| Formula | Symmetry | Theory | Result |
|---|---|---|---|
| Ba2RhCu | Amm2 | DFT-r2SCAN | calculated energy band gap 0.00 eV |
| triclinic (BrF4)(AsF6) | P-1 | r2SCAN+rVV10 | Vzz(As) -5.92 ×10²¹ V/m²; EFG asymmetry parameter η at the As site 0.57; absolute value of the nuclear quadrupole coupling constant of arsenic 44.5 MHz; highest NQR transition frequency for As 23.4 MHz; Vzz(Br) -27.8 ×10²¹ V/m²; EFG asymmetry parameter η at the Br site 0.50 |
| orthorhombic La2NiSi | Amm2 | DFT-r2SCAN | bare plasma frequency ωpl 2.13 eV; rms band velocity at the Fermi level 2.37 ×10⁵ m/s; ρ0 × λ 31.3 ×10⁻¹⁶ Ω m²; min. plasma freq. 1.83 eV; maximum plasma frequency 2.48 eV; ρ × λ (best axis) 20.8 ×10⁻¹⁶ Ω m² |
| tetragonal TmFe4Al8 | I4/mmm | DFT-r2SCAN | second-order elastic constant C11 287 GPa; second-order elastic constant C12 38.1 GPa; second-order elastic constant C13 43.2 GPa; second-order elastic constant C33 270 GPa; second-order elastic constant C44 72.8 GPa; second-order elastic constant C66 79.2 GPa |